First-principles data

## hexagonal MnPbY [P63/mmc]
GGA-PBEsol results
remark: another spin order may be lower
magnetic moment: 3.10 μB per formula unit

## Cs3CoO3(O2) [Immm]
r²SCAN+U results
magnetic moment: 0.00 μB per formula unit

## monoclinic Sn2W3 [P21/m]
r²SCAN results
magnetic moment: 0.00 μB per formula unit

## cubic Mn2Pa [Fd-3m]
r²SCAN results
magnetic moment: 4.05 μB per formula unit

## orthorhombic NiO2Zn [Pmmm]
HSE results
magnetic moment: 0.00 μB per formula unit

## tetragonal Ga2PSb [P-4m2]
r²SCAN results
magnetic moment: 0.00 μB per formula unit

## cubic GeO8V4 [F-43m]
r²SCAN results
remark: the magnetic order is undecided
magnetic moment: 0.00 μB per formula unit

## tetragonal BiFSe2Sr [P4/nmm]
optB86b-vdW results
magnetic moment: 0.00 μB per formula unit